Calculations on LaIr<sub>6</sub>Sn<sub>4</sub> (P-6m2, no. 187) with r2SCAN yield an average Bader volume per La atom of 21.0 Å^3, an average Bader volume per Ir atom of 20.4 Å^3 and an average Bader volume per Sn atom of 15.4 Å^3. With r2SCAN, we obtain for Y<sub>3</sub>CuAu<sub>2</sub>Cd<sub>2</sub>In (Amm2, no. 38) an average Bader volume per Y atom of 16.0 Å^3, an average Bader volume per Cu atom of 18.0 Å^3, an average Bader volume per Au atom of 29.8 Å^3, an average Bader volume per Cd atom of 23.5 Å^3 and an average Bader volume per In atom of 24.8 Å^3. With r2SCAN+rVV10, we obtain for C<sub>36</sub>H<sub>26</sub>Cd<sub>2</sub>Cl<sub>4</sub>N<sub>8</sub> (P-1, no. 2) an average Bader volume per Cd atom of 17.2 Å^3, an average Bader volume per C atom of 10.0 Å^3, an average Bader volume per N atom of 13.0 Å^3, an average Bader volume per H atom of 6.0 Å^3 and an average Bader volume per Cl atom of 34.3 Å^3. With r2SCAN+U, we obtain for NaCa3Mg3FeSi8O24 (P2) an average Bader volume per Na atom of 8.0 Å^3, an average Bader volume per Ca atom of 11.6 Å^3, an average Bader volume per Mg atom of 4.5 Å^3, an average Bader volume per Fe atom of 7.6 Å^3, an average Bader volume per Si atom of 2.8 Å^3 and an average Bader volume per O atom of 14.6 Å^3.